monoclinic KLiSi₂O₅ (P2₁) / r²SCAN / unit cell volume 238.5 Å³ / number of formula units Z 2 / volume per atom 13.25 Å³
body-centered tetragonal In / GGA-PBE / unit cell volume (2 atoms) 55.33 Å³